Computed values

ordered Cd0.5Hg0.5S [R3m, rhombohedral]
functional: Stillinger-Weber (force field)
unit cell volume (hexagonal axes, 12 atoms): 299.8 Å³